orthorhombic Ti5TaAl2 (Pbam) by r2SCAN → E_above_hull 39 meV per atom, E_coh per atom 5.07 eV atom⁻¹, electronic density of states at the Fermi level N(EF) 0.76 per eV per atom, band value of the electronic specific heat coefficient 14.24 mJ/(mol K²), ρ_calc 5.91 g/cm^3, formation energy E_f calculated with spin–orbit coupling (SOC) -0.249 eV atom⁻¹
MoPt5Zn4 (P4/mmm) by r2SCAN → E_above_hull 14 meV per atom, E_coh per atom 4.55 eV atom⁻¹, electronic density of states at the Fermi level N(EF) 0.32 per eV per atom, band value of the electronic specific heat coefficient 7.5 mJ/(mol K²), ρ_calc 15.41 g/cm^3, formation energy E_f calculated with spin–orbit coupling (SOC) -0.535 eV atom⁻¹
Fe2Pd5Pt (Pbam) by r2SCAN → E_above_hull 6 meV per atom, E_coh per atom 4.62 eV atom⁻¹, electronic density of states at the Fermi level N(EF) 0.51 per eV per atom, band value of the electronic specific heat coefficient 9.68 mJ/(mol K²), ρ_calc 12.06 g/cm^3, formation energy E_f calculated with spin–orbit coupling (SOC) -0.179 eV atom⁻¹
LaNi3CuZn (P2/m) by r2SCAN → E_above_hull 4 meV per atom, E_coh per atom 4.16 eV atom⁻¹, electronic density of states at the Fermi level N(EF) 0.33 per eV per atom, band value of the electronic specific heat coefficient 4.68 mJ/(mol K²), ρ_calc 8.31 g/cm^3
tetragonal NiPtCu (I4mm) by r2SCAN → E_above_hull 87 meV per atom, E_coh per atom 4.79 eV atom⁻¹, electronic density of states at the Fermi level N(EF) 0.93 per eV per atom, band value of the electronic specific heat coefficient 6.60 mJ/(mol K²), ρ_calc 13.97 g/cm^3, formation energy E_f calculated with spin–orbit coupling (SOC) -0.045 eV atom⁻¹
rhombohedral Y8PSe4S3 (R-3m) by r2SCAN → E_above_hull 1 meV per atom, E_coh per atom 5.59 eV atom⁻¹, electronic density of states at the Fermi level N(EF) 0.37 per eV per atom, band value of the electronic specific heat coefficient 13.9 mJ/(mol K²), ρ_calc 5.25 g/cm^3
orthorhombic V12AuAl3 (Pmmm) by r2SCAN → E_above_hull 64 meV per atom, E_coh per atom 4.57 eV atom⁻¹, electronic density of states at the Fermi level N(EF) 1.12 per eV per atom, band value of the electronic specific heat coefficient 42.2 mJ/(mol K²), ρ_calc 6.57 g/cm^3, formation energy E_f calculated with spin–orbit coupling (SOC) -0.185 eV atom⁻¹
orthorhombic NbCo2Ir (Cmcm) by r2SCAN → E_above_hull 13 meV per atom, E_coh per atom 6.03 eV atom⁻¹, electronic density of states at the Fermi level N(EF) 0.51 per eV per atom, band value of the electronic specific heat coefficient 4.76 mJ/(mol K²), ρ_calc 12.67 g/cm^3, formation energy E_f calculated with spin–orbit coupling (SOC) -0.284 eV atom⁻¹
orthorhombic Sr3IrZn (Pmmn) by r2SCAN → E_above_hull 74 meV per atom, E_coh per atom 3.01 eV atom⁻¹, electronic density of states at the Fermi level N(EF) 0.57 per eV per atom, band value of the electronic specific heat coefficient 6.75 mJ/(mol K²), ρ_calc 5.41 g/cm^3, formation energy E_f calculated with spin–orbit coupling (SOC) -0.195 eV atom⁻¹
rhombohedral Sc3ZnN (R-3c) by r2SCAN → E_above_hull 0.0 meV per atom, E_coh per atom 4.78 eV atom⁻¹, electronic density of states at the Fermi level N(EF) 0.09 per eV per atom, band value of the electronic specific heat coefficient 1.10 mJ/(mol K²), ρ_calc 4.25 g/cm^3
trigonal Y2PBrCl (P3m1) by r2SCAN+rVV10 → E_above_hull 2 meV per atom, E_coh per atom 5.17 eV atom⁻¹, electronic density of states at the Fermi level N(EF) 0.25 per eV per atom, band value of the electronic specific heat coefficient 2.90 mJ/(mol K²), ρ_calc 4.16 g/cm^3
hexagonal Sc10As3Se3 (P-62m) by r2SCAN → E_above_hull 105 meV per atom, E_coh per atom 4.75 eV atom⁻¹, electronic density of states at the Fermi level N(EF) 0.47 per eV per atom, band value of the electronic specific heat coefficient 17.8 mJ/(mol K²), ρ_calc 4.90 g/cm^3
rhombohedral SrRh3 (R-3m) by r2SCAN → E_above_hull 31 meV per atom, E_coh per atom 4.71 eV atom⁻¹, electronic density of states at the Fermi level N(EF) 1.01 per eV per atom, band value of the electronic specific heat coefficient 9.52 mJ/(mol K²), ρ_calc 9.01 g/cm^3
monoclinic Mg3Sc4S8 (C2/m) by r2SCAN → E_above_hull 50 meV per atom, E_coh per atom 4.94 eV atom⁻¹, electronic density of states at the Fermi level N(EF) 0.28 per eV per atom, band value of the electronic specific heat coefficient 10.1 mJ/(mol K²), ρ_calc 3.00 g/cm^3
orthorhombic TiTa2Mo (Immm) by r2SCAN → E_above_hull 52 meV per atom, E_coh per atom 6.62 eV atom⁻¹, electronic density of states at the Fermi level N(EF) 1.01 per eV per atom, band value of the electronic specific heat coefficient 9.52 mJ/(mol K²), ρ_calc 12.26 g/cm^3, formation energy E_f calculated with spin–orbit coupling (SOC) -0.070 eV atom⁻¹
tetragonal LaPt2CuGa (I-4m2) by r2SCAN → E_above_hull 63 meV per atom, E_coh per atom 5.25 eV atom⁻¹, electronic density of states at the Fermi level N(EF) 0.44 per eV per atom, band value of the electronic specific heat coefficient 5.20 mJ/(mol K²), ρ_calc 11.48 g/cm^3, formation energy E_f calculated with spin–orbit coupling (SOC) -0.824 eV atom⁻¹